Simulation summary

## spinel Fe2GeO4
r2SCAN+U results
stabilisation energy of the lowest-energy order found (collinear or non-collinear) with respect to the candidate's own magnetic order: 0.0 meV per magnetic atom
energy gain of noncollinear order at fixed geometry: 0.0 meV per magnetic atom
noncollinear stabilization energy relative to the most stable collinear configuration: 0.0 meV per magnetic atom
energy gain of noncoplanar order over the lowest coplanar or collinear state: 0.0 meV per magnetic atom
stabilization energy of the lowest collinear or noncollinear state relative to the ferromagnet: 3 meV per magnetic atom
net magnetization μ₀M with unconstrained spin directions: 0.00 T